NaCl-type InTe by PBEsol with spin–orbit coupling => phonon-limited resistivity at 300 K 19.0 μΩ cm